Simulation summary

chalcopyrite copper indium selenide (I-42d) | PET-OMat-S (machine-learned potential) | unit cell volume: 405.8 Å³ | number of atoms in the cell: 16 | volume per atom: 25.36 Å³
Ni5CuAl4 (P4/mmm) | DFT (r2SCAN) | unit cell volume: 115.5 Å³ | number of formula units Z: 1 | volume per atom: 11.55 Å³
BiInTe (Pnma) | r2SCANh | unit cell volume: 433.1 Å³ | number of atoms in the cell: 12
NiAl2S4 (P-3m1) | DFT (r2SCAN) | unit cell volume: 139.4 Å³ | number of atoms in the cell: 7
AlB2-type ScB2 (P6/mmm) | TM | cell volume V (Z = 1): 29.79 Å³
Li2SnMg2Te4 (C2/m) | DFT (r2SCAN) | unit cell volume (Z = 2): 566.9 Å³ | volume per atom: 31.50 Å³
Cu2SeI2 (Pmmm) | rev-vdW-DF2 | conventional cell volume: 153.1 Å³ | number of atoms in the cell: 5
zinc blende ZnSe | DFT (LDA) | cell volume V: 172.9 Å³ | number of formula units Z: 4 | volume per atom: 21.61 Å³
Hf2GeSiO8 (I-4) | DFT (PBEsol) | unit cell volume: 239.6 Å³ | number of formula units Z: 2
willemite-II trisilicon tetranitride | DFT (PBE) | volume of the unit cell: 273.2 Å³ | number of formula units Z: 4
SrLaMg2 (Fm-3m) | DFT (r2SCAN) | volume of the conventional unit cell (Z = 4): 544.5 Å³
MgZn4O5 (P3m1) | r2SCAN+rVV10 | unit cell volume: 234.8 Å³ | number of formula units Z: 2
Mn2SnBr6 (C2/m) | r2SCAN+U+rVV10 | cell volume V: 529.7 Å³ | number of formula units Z: 2
BaAgZnO3 (Cm) | DFT (r2SCAN) | unit cell volume: 804.5 Å³ | number of atoms in the cell: 48
Nb7WCo16 (P-43m) | DFT (PBEsol) | unit cell volume (Z = 1): 291.8 Å³
LaLuO2Br2 (Pmma) | DFT (r2SCAN) | cell volume (Z = 2): 262.4 Å³
Sr2Fe2BiPN (Cm) | DFT (PBEsol) | unit-cell volume: 271.7 Å³ | number of formula units Z: 2
rhombohedral germanium(II) selenide | DFT (PBEsol) | unit cell volume (hexagonal axes): 135.9 Å³ | number of atoms in the cell: 6
Ba3MgAg (Cmcm) | DFT (r2SCAN) | unit-cell volume: 870.0 Å³ | number of atoms in the cell: 20
CuAu-ordered Ga2AsP (P-4m2) | r2SCAN+D3(BJ) | cell volume: 85.59 Å³ | number of atoms in the cell: 4 | volume per atom: 21.40 Å³
BaSrZr2O6 (Imm2) | rigid-ion Morse (force field) | unit cell volume: 290.5 Å³ | number of formula units Z: 2
Cd3ZnSe4 (P-43m) | DFT (r2SCAN) | unit cell volume (8 atoms): 216.9 Å³
Ca2InRuO6 (C2/m) | DFT (r2SCAN) | unit cell volume: 245.8 Å³ | number of atoms in the cell: 20
YTlGeI6 (P312) | DFT (PBEsol) | volume of the unit cell: 372.1 Å³ | number of atoms in the cell: 9
Co4Ni3Cu (Pmmm) | DFT (LDA) | unit-cell volume: 81.23 Å³ | number of atoms in the cell: 8
zinc blende aluminum monophosphide (F-43m) | PET-OMat-S (machine-learned potential) | volume of the unit cell (Z = 4): 167.1 Å³
La3FeInS7 (P6_3) | DFT (r2SCAN) (remark: not the ground state; doubtful: the run may have ended in a false, metastable or unconverged electronic or spin state) | unit cell volume (Z = 2): 571.0 Å³
CuAuO2 (R-3m) | DFT (r2SCAN) | unit-cell volume (hexagonal axes): 170.3 Å³ | number of formula units Z: 3 | volume per atom: 14.19 Å³
SrCa2Zn9 (R-3m) | PET-OMat-S (machine-learned potential) | volume of the unit cell (hexagonal axes, 36 atoms): 711.2 Å³
HgGe2SnTe4 (Cmmm) | DFT (PBEsol) | conventional cell volume (Z = 2): 436.4 Å³
Pb2SnS2Te (P-3m1) | PET-OMat-S (machine-learned potential) | unit cell volume: 173.3 Å³ | number of formula units Z: 1
thallium tantalum selenide (I-43m) | r2SCAN+rVV10 | volume of the conventional unit cell (16 atoms): 488.0 Å³